Ti4Ta4CrMo (space group P-1, no. 2) was studied in DFT (r2SCAN), where its density of states within about 0.2 eV of the Fermi level equals 1.164 states/eV per atom.